DFT (r2SCAN) run on V3Mn2Ni (space group P4/mmm) finished: dNN(V–Ni) = 2.54 angstrom, dNN(V–Mn) = 2.55 angstrom
DFT (PBEsol) run on SrGeSSe (space group P4/mmm) finished: ΔEf = -1.05 eV/atom
DFT (r2SCAN) run on Y3RhIr2In2Sn (space group Amm2) finished: partial DOS of Sn 5p states at EF per eV and Sn atom = 0.57
r²SCAN+SOC run on lithium fluorosulfonate (space group C2/m), CB electrons finished: Seebeck coefficient S at T = 900 K and doping concentration 1e+18 cm⁻³ = -581 μV K⁻¹, Seebeck coefficient S at T = 900 K and doping concentration 1e+19 cm⁻³ = -384 μV K⁻¹, Seebeck coefficient S at T = 900 K and doping concentration 1e+20 cm⁻³ = -195 μV K⁻¹, Seebeck coefficient S at T = 900 K and doping concentration 1e+21 cm⁻³ = -62 μV K⁻¹
r²SCAN+rVV10 run on BaHfSe3 (space group Pnma) finished: G = 30 GPa, elastic modulus = 75 GPa
r²SCAN with HSE06 band edges run on sodalite-type tetracalcium trialuminate, O-site N, Wyckoff position 24g (0.14, 0.14, 0.41), chemical potential limit giving the lowest defect formation energy finished: defect formation energy ΔHD,q (q = 0, EF = EV) = 2.33 eV, defect formation energy ΔHD,q (q = -1, EF = EV) = 5.76 eV
DFT (r2SCAN) run on La3ZnAlS7 (space group P63), at 300 K finished: phonon frequency below which 50% of the heat is carried for a grain size of 100 nm = 45 cm^-1, phonon frequency below which 90% of the heat is carried for a grain size of 100 nm = 119 cm^-1
r²SCAN+rVV10 with HSE06 band edges run on rhombohedral GeTe (11-20)/ScNiBi (110) heterojunction finished: CBO (GeTe relative to ScNiBi) = 0.08 eV
DFT (r2SCAN) run on Mg5CuGa2 (space group P63/mmc) finished: dNN(Cu–Ga) = 2.42 angstrom, dNN(Mg–Cu) = 2.64 angstrom, dNN(Mg–Ga) = 2.77 angstrom
r²SCAN+rVV10 run on ML MoS2/Mg (10-10) interface finished: work of separation without relaxation = 0.649 J/m², out-of-plane spacing between the 2D layer and the electrode = 2.36 angstrom, contact work function = 3.77 eV
DFT (r2SCAN) run on FeCoPt (space group P63/mmc) finished: plasma frequency = 5.00 eV, rms Fermi velocity ⟨v_F²⟩^(1/2) = 7.20 ×10⁵ m/s, interconnect figure of merit ρλ = 15.7 ×10⁻¹⁶ Ω m², smallest intraband plasma frequency = 4.50 eV, largest principal plasma frequency = 5.88 eV, electrical resistivity times electron mean free path (ρ·λ) for transport along the best axis = 12.5 ×10⁻¹⁶ Ω m²
r²SCAN with hybrid band edges run on Ta2O5 in contact with GaN (remark: a learned potential made the glass) finished: VBO (barrier for holes) = 1.17 eV
rVV10 run on stibnite antimony sulfide, (001) biaxial strain, ε = +3% (remark: without LO-TO splitting) finished: highest-frequency Γ mode without LO–TO splitting = 307 cm^-1
r²SCAN shifted to the HSE06 gap+SOC run on Cs2Mg2BiP (space group P4mm) finished: calculated onset energy in excess of the band gap Eg = 0.43 eV, optical absorption edge at 10 μm⁻¹ (direct transitions only) = 2.48 eV, absorption coefficient at 589 nm from direct transitions = 4.6 per μm, ideal solar cell efficiency for a 0.5 μm thick absorber with direct absorption only = 20.5 %
r²SCAN+rVV10 with HSE06 band edges run on 2H-tungsten diselenide, Se-site F finished: (+/0) thermodynamic transition level above the valence band edge = 0.82 eV, (+/0) thermodynamic transition level below the conduction band edge = 0.68 eV, (0/-) thermodynamic transition level above the valence band edge = 1.33 eV, (0/-) thermodynamic transition level below the conduction band edge = 0.17 eV
PET-MAD, in a cluster expansion on structures that the potential relaxed and DFT didn't run on Ti2NbSn (space group Cmcm), pair: Nb Ti finished: disordering temperature from a cluster expansion fitted to a machine-learning potential = 1260 K, complete disordering temperature (MLIP-based cluster expansion) = 1280 K, antisite fraction at 1000 K from an MLIP-based cluster expansion = 7.1 %, chemical ordering energy from a cluster expansion fitted to a machine-learning potential = 49 meV per atom